Computed values

compound	space group	system	functional	remark	result
In3 O2 Sr7	Cmmm	-	r2SCAN	-	convex hull distance ΔE_hull 4 meV/atom; atomization energy per atom 3.43 eV/atom; Fermi-level density of states 0.32 per eV per atom; bare linear specific-heat coefficient γb 9.1 mJ/(mol K²); D_calc 4.80 g/cm^3
Ga1 Li1 Ni1 Ru1	F-43m	-	PBEsol+DMFT	-	γ 8.812 mJ/(mol K²)
Li2TiF6	P42/mnm	-	r2SCAN	-	constant-volume heat capacity at 50 K 24.3 J/(mol K); constant-volume heat capacity at 100 K 77.4 J/(mol K); constant-volume heat capacity at 200 K 149.4 J/(mol K); constant-volume heat capacity at 298 K 181.8 J/(mol K); constant-volume heat capacity at 600 K 211.5 J/(mol K); constant-volume heat capacity at 1000 K 219.6 J/(mol K)
As1 Sb4 Sn5	I4/mmm	-	r2SCAN+rVV10	-	convex hull distance ΔE_hull 23 meV/atom; atomization energy per atom 3.16 eV/atom; Fermi-level density of states 0.35 per eV per atom; bare linear specific-heat coefficient γb 8.3 mJ/(mol K²); D_calc 6.98 g/cm^3; formation energy per atom including spin-orbit coupling -0.004 eV/atom
Cu3 Si1	Cmmm	-	r2SCAN	-	convex hull distance ΔE_hull 92 meV/atom; atomization energy per atom 4.07 eV/atom; Fermi-level density of states 0.27 per eV per atom; bare linear specific-heat coefficient γb 2.56 mJ/(mol K²); D_calc 7.77 g/cm^3
Au2 Ba6 Pt1 Rh1	R3	-	r2SCAN	-	convex hull distance ΔE_hull 46 meV/atom; atomization energy per atom 3.57 eV/atom; Fermi-level density of states 0.69 per eV per atom; bare linear specific-heat coefficient γb 16.3 mJ/(mol K²); D_calc 6.19 g/cm^3; formation energy per atom including spin-orbit coupling -0.532 eV/atom
Ca2ZnSn	Amm2	-	r2SCAN	-	convex hull distance ΔE_hull 98 meV/atom; atomization energy per atom 2.74 eV/atom; Fermi-level density of states 0.49 per eV per atom; bare linear specific-heat coefficient γb 4.64 mJ/(mol K²); D_calc 3.83 g/cm^3; formation energy per atom including spin-orbit coupling -0.522 eV/atom
Pb1 Pd3	R-3m	-	PBEsol+DMFT	-	γ 1.064 mJ/(mol K²)
TmScIn2Te4	P2/m	-	r2SCAN+rVV10	4f levels left out	convex hull distance ΔE_hull 26 meV/atom; Fermi-level density of states 0.07 per eV per atom; bare linear specific-heat coefficient γb 1.36 mJ/(mol K²); D_calc 6.34 g/cm^3; formation energy per atom including spin-orbit coupling -1.031 eV/atom
Os4 Zr11	Fm-3m	-	r2SCAN	-	constant-volume heat capacity at 50 K 135 J/(mol K); constant-volume heat capacity at 100 K 267 J/(mol K); constant-volume heat capacity at 200 K 342 J/(mol K); constant-volume heat capacity at 298 K 358 J/(mol K); constant-volume heat capacity at 600 K 370 J/(mol K); constant-volume heat capacity at 1000 K 372 J/(mol K)
Cs4PuF10	I4/m	-	r2SCAN	-	convex hull distance ΔE_hull 41 meV/atom; atomization energy per atom 3.99 eV/atom; Fermi-level density of states 0.56 per eV per atom; bare linear specific-heat coefficient γb 19.8 mJ/(mol K²); D_calc 4.64 g/cm^3; formation energy per atom including spin-orbit coupling -3.038 eV/atom
Al3 As1 P1 Sb1	P3m1	-	PBEsol	-	entropy at 298.15 K 166.56 J/(mol K)
Fe2 Mn1 Pt1	I4/mmm	fixed MnFe2Ni cell	PBEsol+DMFT	-	γ 30.900 mJ/(mol K²)
hexagonal perovskite RbMgH3	P6_3/mmc	-	r2SCAN	-	constant-volume heat capacity at 50 K 18.0 J/(mol K); constant-volume heat capacity at 100 K 34.0 J/(mol K); constant-volume heat capacity at 200 K 53.0 J/(mol K); constant-volume heat capacity at 298 K 70.5 J/(mol K); constant-volume heat capacity at 600 K 102.0 J/(mol K); constant-volume heat capacity at 1000 K 115.0 J/(mol K)
CoPt4Pd	P4/mmm	-	PBEsol+DMFT	-	γ 76.62 mJ/(mol K²)
Ir1 Ti2	I4/mmm	-	r2SCAN	-	convex hull distance ΔE_hull 0.0 meV/atom; atomization energy per atom 6.28 eV/atom; Fermi-level density of states 0.38 per eV per atom; bare linear specific-heat coefficient γb 2.73 mJ/(mol K²); D_calc 10.46 g/cm^3; formation energy per atom including spin-orbit coupling -0.776 eV/atom